When a neutral vacant Hg site in AgHg2InTe4 in I-42m (Hg-rich) is calculated with r2SCAN+rVV10, the formation energy without structural relaxation is 1.68 eV and the change in total magnetization is 0.0 μB.
When a neutral vacant W site in Y2WO6 in P2_12_12_1 (Wyckoff 4a, (x, y, z) = (0.07, 0.48, 0.06), W-rich chemical potentials) is calculated with DFT (r2SCAN), the formation energy without structural relaxation is 19.13 eV.
When a neutral vacant Ge site in α-Ga4GeO8 in C2/m (Ge-rich) is calculated with DFT (r2SCAN), the formation energy without structural relaxation is 12.93 eV.
We ran r2SCAN+rVV10 on a neutral Zn vacancy in defect chalcopyrite ZnGa2Te4 in I-4 (Zn-rich) and found that its formation energy without structural relaxation is 2.61 eV and its change in total magnetization is 0.0 μB.
We ran DFT (r2SCAN) on a neutral vacant In site in Tb2Au2In in P4/mbm (In-rich) (remark: ends as Au on In's site beside a vacancy of Au) and found that its formation energy without structural relaxation is 2.27 eV.
We ran DFT (r2SCAN) on a neutral Sr vacancy in Sr3PdGa10O20 in C2/m (site 2a at 0 0 0, Sr-rich) and found that its formation energy without structural relaxation is 11.06 eV.
We ran DFT (r2SCAN) on a neutral vacant O site in MgGeO3 ilmenite (O-rich) and found that its formation energy without structural relaxation is 5.91 eV and its change in total magnetization is 0.0 μB.
We ran DFT (r2SCAN) on a neutral vacant Ta site in KNaGdTaO5 in P4/nmm (Ta-rich) and found that its formation energy without structural relaxation is 18.39 eV and its change in total magnetization is 1 μB.
We ran DFT (r2SCAN) on a neutral vacant Be site in Be2GeSiAs4 in I-4 (Wyckoff 2a, (x, y, z) = (0, 0, 0), Be-rich chemical potentials) and found that its formation energy without structural relaxation is 2.80 eV and its change in total magnetization is 0.0 μB.
When a neutral vacant N site in ZrTaN in P4/nmm (N-rich) is calculated with DFT (r2SCAN), the formation energy without structural relaxation is 3.99 eV and the change in total magnetization is 0.0 μB.
We ran DFT (r2SCAN) on a neutral vacant O site in Ba3Sc4O9 in R-3m (Wyckoff position 18h (0.16, 0.84, 0.78), in the O-rich limit) and found that its formation energy without structural relaxation is 6.75 eV and its change in total magnetization is 0.0 μB.
When a neutral Pr vacancy in LiPr2(CN2)2F3 in C2/c (Pr-rich) is calculated with DFT (r2SCAN), the formation energy without structural relaxation is 14.43 eV and the net magnetic moment change without the 4f contribution is 1 μB.